compound  symmetry  theory  E_hull [meV/atom]  E_coh [eV per atom]  Fermi-level density of states [per eV per atom]  bare linear specific-heat coefficient γb [mJ/(mol K²)]  mass density [g/cm3]  formation energy per atom including spin-orbit coupling [eV per atom]
SrCu2Sb2O4Se2  I4/mmm  r²SCAN+rVV10  105  4.26  0.30  7.8  6.09  -1.288